DFT results

Zn2Rh2Si (space group P4/mbm, #127) / r²SCAN / PDOS(EF) of rhodium 4d orbitals per eV per atom of Rh: 0.51 / PDOS(EF) of zinc 3d orbitals per eV per atom of Zn: 0.007 / PDOS(EF) of silicon 3p orbitals per eV per atom of Si: 0.34
V3Mo3Si2 (space group Pmm2) / r²SCAN / PDOS(EF) of vanadium 3d orbitals per eV per atom of V: 0.57 / PDOS(EF) of molybdenum 4d orbitals per eV per atom of Mo: 0.32 / PDOS(EF) of silicon 3p orbitals per eV per atom of Si: 0.075
AlGa2Ta (space group I4/mmm, #139) / r²SCAN / PDOS(EF) of tantalum 5d orbitals per eV per atom of Ta: 0.46 / PDOS(EF) of gallium 4s orbitals per eV per atom of Ga: 0.013 / PDOS(EF) of gallium 4p orbitals per eV per atom of Ga: 0.041 / PDOS(EF) of aluminum 3p orbitals per eV per atom of Al: 0.017
HfNi4Ga (space group F-43m) / r²SCAN / PDOS(EF) of hafnium 5d orbitals per eV per atom of Hf: 0.32 / PDOS(EF) of nickel 3d orbitals per eV per atom of Ni: 0.59 / PDOS(EF) of gallium 4s orbitals per eV per atom of Ga: 0.029 / PDOS(EF) of gallium 4p orbitals per eV per atom of Ga: 0.45
La11Co5In (space group C2/m) / r²SCAN / PDOS(EF) of lanthanum 5d orbitals per eV per atom of La: 0.68 / PDOS(EF) of lanthanum 4f orbitals per eV per atom of La: 0.072 / PDOS(EF) of cobalt 3d orbitals per eV per atom of Co: 0.35 / PDOS(EF) of indium 5s orbitals per eV per atom of In: 0.017 / PDOS(EF) of indium 5p orbitals per eV per atom of In: 0.80
Al2AuPd2 (space group P4/mbm, #127) / r²SCAN / PDOS(EF) of palladium 4d orbitals per eV per atom of Pd: 0.20 / PDOS(EF) of gold 5d orbitals per eV per atom of Au: 0.077 / PDOS(EF) of aluminum 3p orbitals per eV per atom of Al: 0.35
Zr2Se3 (space group C2/c, #15) / r²SCAN / PDOS(EF) of zirconium 4d orbitals per eV per atom of Zr: 0.87 / PDOS(EF) of selenium 4p orbitals per eV per atom of Se: 0.13
Ni5GdSi3 (space group Pnma, #62) / r²SCAN / PDOS(EF) of gadolinium 5d orbitals per eV per atom of Gd: 0.55 / PDOS(EF) of gadolinium 4f orbitals per eV per atom of Gd: 0.023 / PDOS(EF) of nickel 3d orbitals per eV per atom of Ni: 0.46 / PDOS(EF) of silicon 3p orbitals per eV per atom of Si: 0.30
AlAuY (space group Pnma, #62) / r²SCAN / PDOS(EF) of yttrium 4d orbitals per eV per atom of Y: 0.79 / PDOS(EF) of gold 5d orbitals per eV per atom of Au: 0.083 / PDOS(EF) of aluminum 3p orbitals per eV per atom of Al: 0.43
Ni5BaSi3 (space group Cmcm, #63) / r²SCAN / PDOS(EF) of barium 5d orbitals per eV per atom of Ba: 0.36 / PDOS(EF) of nickel 3d orbitals per eV per atom of Ni: 0.47 / PDOS(EF) of silicon 3p orbitals per eV per atom of Si: 0.34
Rh5MnV4 (space group P4/mmm, #123) / r²SCAN / PDOS(EF) of vanadium 3d orbitals per eV per atom of V: 1.20 / PDOS(EF) of manganese 3d orbitals per eV per atom of Mn: 0.30 / PDOS(EF) of rhodium 4d orbitals per eV per atom of Rh: 0.40
Zn2Rh3 (space group P4/mmm, #123) / r²SCAN / PDOS(EF) of rhodium 4d orbitals per eV per atom of Rh: 0.91 / PDOS(EF) of zinc 3d orbitals per eV per atom of Zn: 0.020